cubic Ba2GdFeO6 in Fm-3m
functional: HSE06 hybrid DFT
sizes of the largest moments within atomic spheres (Gd): 6.83 μB
sizes of the largest moments within atomic spheres (Fe): 2.78 μB

orthorhombic Na2NiBr4 in Cmmm
functional: HSE06 hybrid DFT
sizes of the largest moments within atomic spheres (Ni): 1.67 μB